## TaRu3C [Pm-3m]
DFT (PBE) results
volumetric mass density: 12.43 g cm⁻³
signed distance to the hull of all other phases (positive above): 161 meV/atom
cohesive energy: 7.33 eV/atom
N(EF): 0.672 per eV per atom